First-principles data

PET-OMat-S (machine-learned potential) run on Cd3HgSn4S4 in No. 8 (remark: doubtful: the cells may differ in a second way, such as a distortion that only some of them made, so their differences needn't come from the stated change) finished: unit-cell volume (24 atoms) = 634.2 Å³, volume per atom = 26.42 Å³
r2SCAN meta-GGA run on SrCaRu4As4 in No. 65 finished: unit-cell volume = 378.4 Å³, number of formula units Z = 2, volume per atom = 18.92 Å³
CHGNet 0.3.0 (machine-learned potential) run on Li2MnF6 in No. 164 finished: unit-cell volume = 291.9 Å³, number of formula units Z = 3, volume per atom = 10.81 Å³
r2SCAN meta-GGA run on Ir2CoZn in I-4m2 finished: unit-cell volume (Z = 2) = 103.5 Å³
MACE-MPA-0 (machine-learned potential) run on TiAuGa in F-43m finished: unit-cell volume (Z = 4) = 227.3 Å³
mBEEF run on ScTiMn4 in No. 216 (remark: doubtful) finished: unit-cell volume = 321.1 Å³, number of formula units Z = 4, volume per atom = 13.38 Å³
DFT (PBE) run on Hf2N2O in No. 9 finished: unit-cell volume (Z = 4) = 253.4 Å³
PET-OMat-S (machine-learned potential) run on LaPd2Sn2 in C2/m finished: unit-cell volume = 236.3 Å³, number of atoms in the cell = 10
HSEsol run on A15 Nb3Ge in No. 223 finished: unit-cell volume = 132.1 Å³, number of atoms in the cell = 8
r2SCAN meta-GGA run on scheelite-type CaMoO4 in No. 88 finished: unit-cell volume (24 atoms) = 310.8 Å³
vdW-DF3-opt2 run on SrSb in No. 71 finished: unit-cell volume = 308.7 Å³, number of formula units Z = 4
r2SCAN meta-GGA run on hcp Ag in P63/mmc finished: unit-cell volume (2 atoms) = 34.59 Å³